Computed values

When orthorhombic chromium monouranate in Pbcn (300 K) is calculated with r2SCAN+U, the lattice thermal conductivity κL of an individual 100 nm crystallite along the a axis is 7.9 W m⁻¹ K⁻¹, the lattice thermal conductivity κL of an individual 100 nm crystallite along the b axis is 3.9 W m⁻¹ K⁻¹ and the lattice thermal conductivity along the c axis within a single 100 nm grain is 7.2 W m⁻¹ K⁻¹.

When Na2CoS2 in Ibam (at 300 K) is calculated with r²SCAN, the lattice thermal conductivity κL of an individual 100 nm crystallite along the a axis is 1.6 W m⁻¹ K⁻¹, the lattice thermal conductivity κL of an individual 100 nm crystallite along the b axis is 1.0 W m⁻¹ K⁻¹ and the lattice thermal conductivity along the c axis within a single 100 nm grain is 1.5 W m⁻¹ K⁻¹.